Q: What does HSE06 give for PbAgSeF in P4/nmm (biaxially strained by +2% in the (001) plane)?
A: The V/N is 20.7 Å^3/atom.